## trigonal Sn₂Ag₂ScY in P3m1, no. 156
r2SCAN results
Sn 5s electron count per atom (filled states): 1.4
occupied Sn 5s band centre relative to E_F: -8.06 eV
Sn 5p electron count per atom (filled states): 3.4
occupied Sn 5p band centre relative to E_F: -2.74 eV

## Ba2ZrTiN4 in P4mm
r2SCAN results
highest thickness-shear piezoelectric coupling K²: 3.9 %
maximum clamped-film piezoelectric constant e_31,f: 1.03 C/m²
highest figure of merit for piezoelectric energy harvesting: 5.4 GPa